Computed values

Na3Mn2US6 in C2/m by r2SCAN -> avg. Bader charge (Na) 0.86 e, avg. Bader charge (Mn) 1.30 e, avg. Bader charge (U) 2.19 e, avg. Bader charge (S) -1.23 e
AlO<sub>4</sub>RbTi in Pna2<sub>1</sub>, No. 33 by r2SCAN -> avg. Bader charge (Rb) 0.89 e, avg. Bader charge (Al) 2.56 e, avg. Bader charge (Ti) 2.26 e, avg. Bader charge (O) -1.43 e